Computed values

| formula | space group | system | method | result |
|---|---|---|---|---|
| Pnma LaFeO3(100) on Pnma NaMgF3(001) | - | - | r2SCAN+rVV10 with HSE06 band edges | valence band offset of the film with respect to the substrate 3.83 eV; conduction band offset of the film with respect to the substrate -2.12 eV |
| orthorhombic ZnSb(100) on top of orthorhombic Sb₂Se₃(101) | - | - | r2SCAN+rVV10 | W_sep 0.31 J/m²; closest atomic contact across the interface 2.46 Å; interfacial dipole energy -0.11 eV |
| tetragonal Tm₂CdGe₂ | P4/mbm | - | DFT (r2SCAN) | free-carrier plasma energy without interband screening 3.13 eV; lowest principal unscreened plasma frequency 2.90 eV; lowest plasmon frequency 15.07 eV; solar absorptance at zero transmittance 50 %; luminous transmittance of a 10 nm thick film 22 %; hyperbolic window width 0.00 eV |
| hexagonal lanthanum fluorocarbonate (La(CO₃)F) | P6̄2m | valence-band holes | r2SCAN with spin–orbit coupling | Seebeck coefficient S at T = 300 K and doping concentration 1e+18 cm⁻³ 777 uV/K; Seebeck coefficient S at T = 300 K and doping concentration 1e+19 cm⁻³ 579 uV/K; Seebeck coefficient S at T = 300 K and doping concentration 1e+20 cm⁻³ 382 uV/K; Seebeck coefficient S at T = 300 K and doping concentration 1e+21 cm⁻³ 190 uV/K |